DFT results

Formula & Space group & Functional & Remark & Result \\
\hline
lithium uranium fluoride (Li2UF6) & P-31m & r2SCAN+U & - & average Li Bader charge 0.92 e; average U Bader charge 2.89 e; average F Bader charge -0.79 e \\
SiO$_{2}$ & I$\bar{4}$2d, #122 & DFT (r2SCAN) & signs depend on the cell's orientation & ionic contribution to the electro-optic coefficient r$_{41}$ -0.16 pm/V; ionic contribution to the electro-optic coefficient r$_{63}$ -0.10 pm/V \\
Ca$_{4}$Ag$_{2}$O & I4/mmm, #139 & DFT (r2SCAN) & - & DOS at E$_{F}$ 0.29 per eV per atom \\
Cd$_{5}$TeSe$_{4}$ & P3m1, #156 & r2SCAN+rVV10 and r2SCAN & - & electron Fröhlich parameter α$_{e}$ 0.355; polaron binding energy E$_{pol}$ (electron) 8.7 meV; electron-polaron mass m$_{pol}$ 0.10 mₑ \\